{"formula": "barium osmium silicide (BaOsSi)", "sg": "P4/nmm", "xc": "DFT-PBE", "unit cell volume (6 atoms) [Å³]": 173.3, "volume per atom [Å³]": 28.89}
{"formula": "sodium cadmium nickel fluoride (NaCdNiF6)", "sg": "P-31c", "xc": "PBE+U", "cell volume V [Å³]": 241.9, "number of atoms in the cell": 18}
{"formula": "intermetallic Ni2Pd4Cu3In3", "sg": "P3m1", "xc": "DFT-PBEsol", "unit cell volume [Å³]": 172.9, "number of formula units Z": 1}
{"formula": "PbGe2", "sg": "Imm2", "xc": "vdW-DF3-opt1", "conventional cell volume (Z = 4) [Å³]": 337.9}
{"formula": "Ca23SnW7PoO48", "sg": "P-1", "xc": "DFT-r2SCAN", "volume of the conventional unit cell (Z = 1) [Å³]": 1036, "volume per atom [Å³]": 12.95}
{"formula": "hexagonal Gd(OH)3", "xc": "DFT-PBE", "unit-cell volume (14 atoms) [Å³]": 129.6}
{"formula": "Sr23CuW7ReO48", "sg": "P-1", "xc": "r2SCANh", "volume of the conventional unit cell [Å³]": 1159, "number of atoms in the cell": 80}
{"formula": "cubic CsPbBr3", "sg": "Pm-3m", "xc": "WC", "conventional cell volume (Z = 1) [Å³]": 204.2}
{"formula": "rubidium molybdenum oxide (RbMoO3)", "sg": "Pm-3m", "xc": "DFT-r2SCAN", "cell volume [Å³]": 62.35, "number of formula units Z": 1}
{"formula": "Tl2(SeO3)3", "sg": "P2_1/c", "xc": "DFT-r2SCAN", "cell volume [Å³]": 901.6, "number of atoms in the cell": 56}
{"formula": "Y6Ru4AgAu", "sg": "I4/mmm", "xc": "DFT-PBEsol", "cell volume V (Z = 2) [Å³]": 483.4, "volume per atom [Å³]": 20.14}
{"formula": "Ga2BNAs2", "sg": "P3m1", "xc": "DFT-r2SCAN", "conventional cell volume (12 atoms) [Å³]": 189.6, "volume per atom [Å³]": 15.80}